Simulation summary

We ran r2SCAN+rVV10 on tetragonal KN3 (001)/cubic PbSe (100) and found that its interface separation energy is 0.36 J/m^2, its shortest interatomic distance across the interface is 2.89 Å and its interface dipole is -0.29 eV.
We ran r2SCAN on orthorhombic Ba2Y2CuPtO8 (space group #62) and found that its average frequency weighted by the Ba partial VDOS is 101 cm⁻¹, its average frequency weighted by the Y partial VDOS is 199 cm⁻¹, its average frequency weighted by the Cu partial VDOS is 203 cm⁻¹, its average frequency weighted by the Pt partial VDOS is 190 cm⁻¹ and its average frequency weighted by the O partial VDOS is 384 cm⁻¹.